Computed values

hexagonal WSi2 [P6222, no. 180], Al substitutional on W, substitution level 1/9 | DFT (PBEsol) | substitution energy: 2.90 eV
cubic ZnAgScY [F-43m, no. 216], Hg substitutional on Zn, substitution level 1/8 | DFT (r2SCAN) | substitution energy: -0.37 eV
monoclinic Pb7S3Se4 [C2/m, no. 12], Cl substitutional on S (site 1 of 2), substitution level 1/9 | DFT (r2SCAN) | substitution energy: -0.16 eV
orthorhombic AgRh2Y5 [Fmmm, no. 69], Mg substitutional on Ag, substitution level 1/4 | hybrid DFT (HSE06) | substitution energy: 0.70 eV
orthorhombic Ga3ZnAg4Ca2 [C222, no. 21], Ge substitutional on Ga (4-fold site), substitution level 1/9 | MACE-MPA-0 (machine-learned potential) | substitution energy: 0.18 eV
alpha-quartz SiO2 [P3221, no. 154], Bi substitutional on Si, substitution level 1/9 | DFT (PBEsol) | substitution energy: 7.32 eV
rhombohedral Te4O9 [R-3, no. 148], Mg substitutional on Te (6-fold site), substitution level 1/8 | r2SCAN+rVV10 | substitution energy: 2.60 eV
trigonal NbTiZr4N6 [P3m1, no. 156], O substitutional on N (site 2 of 6), substitution level 1/24 | hybrid DFT (HSE06) (remark: doubtful: it includes the strain energy of another functional's geometry) | substitution energy: -1.46 eV